* Bi2In2Se5 in #164: r2SCAN+rVV10 E_exf per unit area 19.2 meV Å⁻², monolayer ionization potential 4.777 eV, net magnetic moment per unit area of a freestanding monolayer 0 μB per nm², calculated Eg(monolayer) − Eg(bulk) 0.00 eV, vacuum-level shift from one side of a freestanding layer to the other 0.00 eV
* La2Cu5Zn12 in #166: DFT (r2SCAN) DOS at the Fermi level 0.39 per eV per atom
* NaSi6 in #63: DFT (r2SCAN) resistivity–mean free path product along the worst axis 55.9 ×10⁻¹⁶ Ω m²
* Sc2Ni9Ga in P4/mmm, +2.4% biaxial strain in the (001) plane, other dimensions held: hybrid DFT (HSE06) (remark: doubtful: the cell isn't fully relaxed) mean density of states in a window of roughly ±0.4 eV centred on EF 0.303 states/eV per atom, spin polarisation near the Fermi level -21.35 %, largest local magnetic moment (spin contribution) 0.699 μB, E_strain 15.97 meV/atom, average in-plane normal stress (+ tensile, − compressive) 6.048 GPa
* C24H10F24N10Rh2 in #2, at 0.5 GPa: SevenNet-l3i5+D3(BJ) (machine-learned potential) softest optical mode frequency at q = 0 (negative if unstable) 24.14 1/cm
* AgAl3As2Se2 in #115, holes: HSE06 + SOC maximum power factor divided by relaxation time at 300 K 12 ×10¹⁰ W/(m K² s), maximum power factor divided by relaxation time at 600 K 31 ×10¹⁰ W/(m K² s), maximum power factor divided by relaxation time at 900 K 46 ×10¹⁰ W/(m K² s)
* AgGe2As3 in #9, calculated at 600 K: DFT (r2SCAN) (remark: metallic, and in good metals electrons carry most of the heat; the lattice part leaves out scattering by electrons, so may be too high) lattice thermal conductivity along the a axis 2.1 W/mK, κL along b 1.7 W/mK, c-axis phonon thermal conductivity kph 1.9 W/mK
* AuSnAs (100) in #5, 16.7 Å thick layer: optB88-vdW work function 5.03 eV
* Cd2MnTe3 in #156: r2SCAN+rVV10 shifted to the HSE06 gap RI (long-wavelength limit) 2.63, electronic part of the relative permittivity (εel) 6.91, index of refraction at 589 nm 3.05, optical birefringence (λ → ∞) 0.017, 589 nm birefringence 0.022, photon energy hν at the 1 per micron onset of direct absorption 2.09 eV
* SrYAl4 in #216: DFT (r2SCAN) mean density of states in a window of roughly ±0.4 eV centred on EF 0.500 states/eV per atom
* Sr2CdAu in #38: WC mean density of states in a window of roughly ±0.2 eV centred on EF 0.650 states/eV per atom, average band velocity magnitude at EF 4.423 10⁵ m/s
* CoNi3Rh3 in #176: r2SCAN + SOC spin magnetization μ₀M 1.08 T